According to r2SCAN+rVV10, orthorhombic RbMnAlTe3 in Cmcm has an effective hole mass parallel to a of 0.22 mₑ and a m*_h,b of 5.5 mₑ.